DFT results

Calculations on SnPb3Se4 (Pm-3m) with PET-OMAD-S (machine-learned potential) (remark: doubtful: the cell and its end members may not have kept one structure) yield an energy relative to the composition-weighted average of PbSe and SnSe in their Fm3̄m forms of 2.930 meV per atom.